First-principles data

r2SCAN predicts that Li₃PaU₃S₈ in R3̄m, no. 166 has a net magnetic moment of 0.7 μB/atom.